## zinc-blende GaAs (F-43m), Si on As's site next to interstitial H
DFT-HSE06 results
total magnetization for charge state q = 0: 0 Bohr magnetons